First-principles data

crystal & space group & system & theory & result & measured \\
\hline
Y$_{3}$WO$_{6}$(BO$_{3}$) & P6$_{3}$, no. 173 & - & r²SCAN & phonon cutoff frequency 1382 cm^-1; highest zone-center longitudinal optical phonon frequency 1382 cm^-1; mean phonon frequency 418 cm^-1; Debye characteristic temperature from the first moment of the phonon spectrum 802 K; max. phononic bandgap width 323 cm^-1; vibrational energy at 0 K 77.7 meV/atom & - \\
La$_{4}$PdS$_{7}$ & C2/m, no. 12 & - & r²SCAN & absorptive part of the interband relative permittivity at 0.5 eV 1.5; absorptive part of the interband relative permittivity at 0.75 eV 2.8; absorptive part of the interband relative permittivity at 1 eV 2.1; absorptive part of the interband relative permittivity at 1.25 eV 2.5; absorptive part of the interband relative permittivity at 1.5 eV 2.6; absorptive part of the interband relative permittivity at 2 eV 1.8 & - \\
silver bismuth sulphide & R$\bar{3}$m, no. 166 & Pb incorporated on the Bi sublattice & r2SCAN with HSE06 band edges & acceptor ionization energy (-/0) 0.00 eV; (-/0) thermodynamic transition level below the conduction band edge 1.11 eV & - \\
24R-carborundum & - & N incorporated on the C sublattice, site 3a at 0 0 0.11 & r2SCAN with HSE06 band edges & (0/+) thermodynamic transition level above the valence band edge 2.54 eV; donor ionization energy (0/+) 0.06 eV & SiC (4H, P63mc): defect level below the conduction band = 55 meV (for N, donor); SiC (6H, P63mc): defect level below the conduction band = 140 meV (for N, donor, cubic site) \\